formula & symmetry & method & result \\
\hline
rhombohedral Sr₃Sc(BO₃)₃ & R3̄, #148 & r2SCAN & total magnetic moment per formula unit 0.00 μB \\
EuMg2Sb2 & P-3m1 & PBE+D3 & net moment per formula unit 7.0 μB \\